Calculated properties

| Crystal | Space group | Functional | Result |
|---|---|---|---|
| gallium tin oxide Ga4SnO8 | C2/m, #12 | GFN1-xTB (tight binding) | cell volume (26 atoms) 299.7 Å³ |
| palladium chromium oxide PdCrO4 | Cmcm, #63 | r2SCAN | cell volume (Z = 4) 310.6 Å³ |
| manganese(II) selenide | Cmc2_1, #36 | HSE06 | cell volume 207.0 Å³; number of atoms in the cell 8 |
| lithium manganese nitride Li2MnN2 | P-3m1, #164 | r2SCAN | cell volume V (5 atoms) 41.15 Å³ |